Computed values

- C7H7NO5S (P-1): r2SCAN+rVV10 mean electron effective mass 6.50 m_e
- Cr$_2$GdNaO$_8$ (I$\bar{4}$m2): r²SCAN mean electron effective mass 1.20 m_e
- KUH2Cl8 (P-1): r2SCAN+rVV10 mean electron effective mass 15.00 m_e
- Cr$_2$BeSe$_4$ (Fd$\bar{3}$m): r²SCAN mean electron effective mass 1.20 m_e
- Ba$_3$As$_2$Sb (P$\bar{6}$2m): rMS-RPBEl mean electron effective mass 0.28 m_e
- HfGa$_2$Br$_4$Cl$_2$ (C2/m): r2SCAN+rVV10 mean electron effective mass 1.10 m_e
- CsRbZnS (F-43m): TASK mean electron effective mass 0.44 m_e
- BiI2F (Immm): r2SCAN+rVV10 mean electron effective mass 0.47 m_e
- PtGdSbO$_6$ (P312): r²SCAN mean electron effective mass 2.90 m_e
- Co$_3$Se$_4$O$_{10}$Cl$_2$ (C2/m): r2SCAN+U mean electron effective mass 6.10 m_e
- C16H13Br4N (P-1): r2SCAN+rVV10 mean electron effective mass 7.00 m_e
- EuTlI$_3$ (Cmcm): r2SCAN+rVV10 mean electron effective mass 0.52 m_e
- Ca$_6$LiNa$_2$N$_3$Se$_3$ (C2/m): PBEsol (remark: doubtful: it relaxed to a cell whose proportions differ from the given one's by over 8%) mean electron effective mass 0.43 m_e
- MnCrP$_2$O$_8$ (P1): r2SCAN+U mean electron effective mass 3.20 m_e
- ZnMgSe$_2$ (R3m): GAM mean electron effective mass 0.14 m_e
- Er4(Te4O10)(SO4)4 (P-1): r²SCAN mean electron effective mass 1.30 m_e